Calculated properties

| Crystal | Space group | Method | Result |
|---|---|---|---|
| Mg2In9Sn | P4/mmm | DFT (r2SCAN) | unscreened plasma energy of free electrons 7.29 eV; least unscreened plasma energy over polarisations 6.91 eV; lowest plasmon 11.41 eV; plasmonic quality −ε1/ε2 at 633 nm 2.7; sunlight absorbed by an opaque piece 10 %; daylight through a 10 nm film 14 % |
| Ag3Pd | I4/mmm | DFT (r2SCAN) | unscreened plasma energy of free electrons 7.45 eV; least unscreened plasma energy over polarisations 7.31 eV; plasmonic quality −ε1/ε2 at 633 nm 0.75; sunlight absorbed by an opaque piece 29 %; daylight through a 10 nm film 39 %; width of hyperbolic range 0.00 eV |
| NiCa | R-3m | r2SCAN+rVV10 | unscreened plasma energy of free electrons 3.73 eV; least unscreened plasma energy over polarisations 3.53 eV; plasmonic quality −ε1/ε2 at 633 nm 0.08; sunlight absorbed by an opaque piece 45 %; daylight through a 10 nm film 37 %; mean interband ε2 from 800 to 2500 nm 21 |
| In3Ag4Sc2 | P-3m1 | DFT (r2SCAN) | unscreened plasma energy of free electrons 3.76 eV; least unscreened plasma energy over polarisations 3.62 eV; lowest plasmon 11.22 eV; plasmonic quality −ε1/ε2 at 633 nm 0.11; sunlight absorbed by an opaque piece 39 %; daylight through a 10 nm film 23 % |
| GaIrMnV | I-4m2 | DFT (r2SCAN) | unscreened plasma energy of free electrons 3.73 eV; least unscreened plasma energy over polarisations 3.33 eV; lowest plasmon 18.99 eV; sunlight absorbed by an opaque piece 42 %; daylight through a 10 nm film 18 %; width of hyperbolic range 0.00 eV |
| Bi2In2Au2Pt | C2/m | r2SCAN+rVV10 | unscreened plasma energy of free electrons 5.15 eV; least unscreened plasma energy over polarisations 4.24 eV; lowest plasmon 10.44 eV; plasmonic quality −ε1/ε2 at 633 nm 0.41; sunlight absorbed by an opaque piece 31 %; daylight through a 10 nm film 17 % |
| Sr3Ni2Si3 | Cmcm | DFT (r2SCAN) | unscreened plasma energy of free electrons 3.08 eV; least unscreened plasma energy over polarisations 1.50 eV; lowest plasmon 12.96 eV; plasmonic quality −ε1/ε2 at 633 nm 0.05; sunlight absorbed by an opaque piece 49 %; daylight through a 10 nm film 44 % |
| Ga6RhCa2 | C2/m | DFT (r2SCAN) | unscreened plasma energy of free electrons 3.74 eV; least unscreened plasma energy over polarisations 3.34 eV; lowest plasmon 13.80 eV; plasmonic quality −ε1/ε2 at 633 nm 0.19; sunlight absorbed by an opaque piece 38 %; daylight through a 10 nm film 18 % |
| PtIn5 | I4/mcm | DFT (r2SCAN) | unscreened plasma energy of free electrons 4.37 eV; least unscreened plasma energy over polarisations 3.32 eV; lowest plasmon 12.39 eV; plasmonic quality −ε1/ε2 at 633 nm 0.52; sunlight absorbed by an opaque piece 28 %; daylight through a 10 nm film 11 % |
| Ga4Pd4La3 | Immm | DFT (r2SCAN) | unscreened plasma energy of free electrons 3.59 eV; least unscreened plasma energy over polarisations 3.27 eV; lowest plasmon 12.87 eV; plasmonic quality −ε1/ε2 at 633 nm 0.14; sunlight absorbed by an opaque piece 41 %; daylight through a 10 nm film 25 % |
| Sn2ZnPd4Ca | R-3m | DFT (r2SCAN) | unscreened plasma energy of free electrons 6.20 eV; least unscreened plasma energy over polarisations 5.33 eV; lowest plasmon 12.29 eV; plasmonic quality −ε1/ε2 at 633 nm 0.79; sunlight absorbed by an opaque piece 34 %; daylight through a 10 nm film 48 % |
| Zn3Pd5La2 | Ibam | DFT (r2SCAN) | unscreened plasma energy of free electrons 3.06 eV; least unscreened plasma energy over polarisations 2.56 eV; lowest plasmon 10.45 eV; plasmonic quality −ε1/ε2 at 633 nm 0.07; sunlight absorbed by an opaque piece 42 %; daylight through a 10 nm film 29 % |
| Ca2Ir2Ga3 | C2/m | DFT (r2SCAN) | unscreened plasma energy of free electrons 3.62 eV; least unscreened plasma energy over polarisations 2.66 eV; lowest plasmon 14.26 eV; plasmonic quality −ε1/ε2 at 633 nm 0.30; sunlight absorbed by an opaque piece 46 %; daylight through a 10 nm film 38 % |
| ZnAu2Cu5 | I4/mmm | DFT (r2SCAN) | unscreened plasma energy of free electrons 8.31 eV; least unscreened plasma energy over polarisations 8.14 eV; plasmonic quality −ε1/ε2 at 633 nm 2.5; sunlight absorbed by an opaque piece 18 %; daylight through a 10 nm film 44 %; width of hyperbolic range 0.00 eV |
| YNi2Pt3 | P6/mmm | DFT (r2SCAN) | unscreened plasma energy of free electrons 4.74 eV; least unscreened plasma energy over polarisations 4.44 eV; plasmonic quality −ε1/ε2 at 633 nm 0.50; sunlight absorbed by an opaque piece 33 %; daylight through a 10 nm film 23 %; width of hyperbolic range 0.00 eV |
| In8Au2Rh3 | Cmmm | DFT (r2SCAN) | unscreened plasma energy of free electrons 4.87 eV; least unscreened plasma energy over polarisations 4.77 eV; lowest plasmon 11.82 eV; plasmonic quality −ε1/ε2 at 633 nm 0.34; sunlight absorbed by an opaque piece 37 %; daylight through a 10 nm film 31 % |
| Ni4CaB4 | P4_2/n | DFT (r2SCAN) | unscreened plasma energy of free electrons 3.82 eV; least unscreened plasma energy over polarisations 3.56 eV; lowest plasmon 18.08 eV; plasmonic quality −ε1/ε2 at 633 nm 0.06; sunlight absorbed by an opaque piece 43 %; daylight through a 10 nm film 32 % |
| IrFe4MnSi2 | P-4m2 | DFT (r2SCAN) | unscreened plasma energy of free electrons 4.85 eV; least unscreened plasma energy over polarisations 4.26 eV; lowest plasmon 20.98 eV; sunlight absorbed by an opaque piece 42 %; daylight through a 10 nm film 20 %; width of hyperbolic range 0.00 eV |
| Rh5CrSc2B2 | P4/mbm | DFT (r2SCAN) | unscreened plasma energy of free electrons 2.34 eV; least unscreened plasma energy over polarisations 1.77 eV; lowest plasmon 13.54 eV; sunlight absorbed by an opaque piece 44 %; daylight through a 10 nm film 23 %; width of hyperbolic range 0.00 eV |
| Sn4PtNiCa2 | Amm2 | DFT (r2SCAN) | unscreened plasma energy of free electrons 4.52 eV; least unscreened plasma energy over polarisations 4.31 eV; lowest plasmon 13.37 eV; sunlight absorbed by an opaque piece 44 %; daylight through a 10 nm film 25 %; width of hyperbolic range 0.00 eV |
| AgPdBaSb2 | P4/nmm | r2SCAN+rVV10 | unscreened plasma energy of free electrons 3.94 eV; least unscreened plasma energy over polarisations 2.72 eV; lowest plasmon 11.59 eV; plasmonic quality −ε1/ε2 at 633 nm 0.29; sunlight absorbed by an opaque piece 43 %; daylight through a 10 nm film 50 % |
| La2NTe | P4/nmm | r2SCAN+rVV10 | unscreened plasma energy of free electrons 3.63 eV; least unscreened plasma energy over polarisations 1.49 eV; lowest plasmon 12.00 eV; sunlight absorbed by an opaque piece 66 %; daylight through a 10 nm film 77 %; width of hyperbolic range 0.54 eV |
| SnZn2Ir4Ti | P4/mmm | DFT (r2SCAN) | unscreened plasma energy of free electrons 3.80 eV; least unscreened plasma energy over polarisations 3.34 eV; lowest plasmon 18.98 eV; sunlight absorbed by an opaque piece 47 %; daylight through a 10 nm film 17 %; width of hyperbolic range 0.00 eV |
| Sn3Mg6Ba2 | P-62m | DFT (r2SCAN) | unscreened plasma energy of free electrons 2.14 eV; least unscreened plasma energy over polarisations 1.59 eV; lowest plasmon 10.77 eV; sunlight absorbed by an opaque piece 50 %; daylight through a 10 nm film 19 %; width of hyperbolic range 0.00 eV |